Simulation summary

| formula | symmetry | functional | result |
|---|---|---|---|
| tetragonal GaNbTe | I4/mmm, tetragonal | r2SCAN meta-GGA | unit cell volume (12 atoms) 267.2 Å³; volume per atom 22.27 Å³ |
| triclinic Ag(PF6)2 | P-1, triclinic | r²SCAN+rVV10 | unit cell volume (15 atoms) 177.0 Å³ |
| cubic Cd4SF6 | Fd-3m, cubic | r2SCAN meta-GGA | unit cell volume 1405 Å³; number of atoms in the cell 88; volume per atom 15.97 Å³ |
| monoclinic TeSe3O8 | Pm, monoclinic | rev-vdW-DF2 | unit cell volume 172.9 Å³; number of formula units Z 1 |
| BAlN2 | P3m1 | DFT-LDA | unit cell volume 31.92 Å³; number of formula units Z 1; volume per atom 7.979 Å³ |
| trigonal Au2SnP2 | P-3m1, trigonal | DFT (PBEsol) | unit cell volume (5 atoms) 96.55 Å³ |
| hexagonal ScGaO3 | P63/mmc, hexagonal | DFT (PBE) | unit cell volume 114.5 Å³; number of atoms in the cell 10 |
| hexagonal Mg2Lu2O5 | P63/mmc, hexagonal | r2SCAN meta-GGA | unit cell volume (18 atoms) 244.2 Å³ |